First-principles data

Pd2MnAl (space group P4/mmm)
functional: r2SCAN
interband imaginary permittivity ε″ at 0.5 eV: 43
interband imaginary permittivity ε″ at 0.75 eV: 45
interband imaginary permittivity ε″ at 1 eV: 37
interband imaginary permittivity ε″ at 1.25 eV: 33
interband imaginary permittivity ε″ at 1.5 eV: 33
interband imaginary permittivity ε″ at 2 eV: 19